Calculated properties

SrCo2Al9 (space group No. 191), spin-orbit: if heavy / r²SCAN / ρ(300 K) for 8 nm × 8 nm wire (r2SCAN, SOC-corrected where applicable): 24.0 μΩ-cm / electronic thermal conductivity at 300 K: 60.00 W/m-K
Sr2Ca2Pd3 (space group No. 12) / r²SCAN / 44 component of the elastic stiffness tensor in Voigt notation: 18.3 GPa / 55 component of the elastic stiffness tensor in Voigt notation: 18.9 GPa / 66 component of the elastic stiffness tensor in Voigt notation: 25.6 GPa / 15 component of the elastic stiffness tensor in Voigt notation: 1.2 GPa / 25 component of the elastic stiffness tensor in Voigt notation: 2.7 GPa / 35 component of the elastic stiffness tensor in Voigt notation: -12.1 GPa
Cs2CeAcS4 (space group No. 10) / r2SCAN+rVV10 / Cs 5p PDOS per atom integrated over occupied states: 6.0 / centre of gravity of the occupied Cs 5p states with respect to the top of the valence band: -9.47 eV / Ce 5d PDOS per atom integrated over occupied states: 1.7 / Ce 4f PDOS per atom integrated over occupied states: 1.2 / centre of gravity of the occupied Ce 4f states with respect to the top of the valence band: -0.28 eV / Ac 6d PDOS per atom integrated over occupied states: 1.7
BaY2Se3 (space group No. 164) / r2SCAN+rVV10 / ρλ figure of merit along the worst transport axis: 29.1 ×10⁻¹⁶ Ω m²